orthorhombic cesium gadolinium silver sulfide (CsGd2AgS4) in #63 | r²SCAN+rVV10 | modulus of elasticity in shear 29 GPa | Young's modulus E 73 GPa
orthorhombic cesium gallium phosphide (CsGaP) in #71 | r²SCAN+rVV10 | modulus of elasticity in shear 15 GPa | Young's modulus E 37 GPa
Mn3Al2Si in C2/m | DFT (r2SCAN) | modulus of elasticity in shear 88 GPa | Young's modulus E 209 GPa
rhombohedral zinc carbodiimide (ZnCN2) in #166 | DFT (r2SCAN) | modulus of elasticity in shear 33.7 GPa | Young's modulus E 92.6 GPa | Poisson's ratio (μ) 0.38 | ρ_calc 4.13 g cm⁻³ | bulk modulus B 113 GPa | elastic anisotropy (universal index) 6.5